First-principles data

Formula  Space group  Functional  Result
SrGeOSe2  P212121  SevenNet-l3i5+D3(BJ) (machine-learned potential)  conventional cell volume (Z = 4) 476.7 Å³; volume per atom 23.83 Å³
ZrNb8  R-3  r²SCAN  cell volume (hexagonal axes, Z = 3) 499.5 Å³
BTe  No. 164  rev-vdW-DF2  cell volume (4 atoms) 84.03 Å³
NiAs-type AuSn  -  CHGNet 0.3.0 (machine-learned potential)  cell volume 96.06 Å³; number of atoms in the cell 4; volume per atom 24.01 Å³